First-principles data

Task: estimate the r2SCAN+rVV10 result for Rb2Sb3 (Fmmm).
Answer: cell volume (Z = 8) 1661 Å³ and volume per atom 41.53 Å³

Q: What does r²SCAN give for hexagonal Y3IrAl3Ge2 (P-62m, no. 189)?
A: The cell volume is 177.1 Å³ and the number of atoms in the cell is 9.

Q: What does PET-OMat-S+D3(BJ) (machine-learned potential) give for rhombohedral Sb2SeTe2 (R3m, no. 160)?
A: The cell volume (hexagonal axes, 15 atoms) is 447.3 Å³.

Q: What does MACE-MPA-0 (machine-learned potential) give for orthorhombic Nb2Co3Ni3 (C222, no. 21)?
A: The cell volume is 199.3 Å³ and the number of atoms in the cell is 16.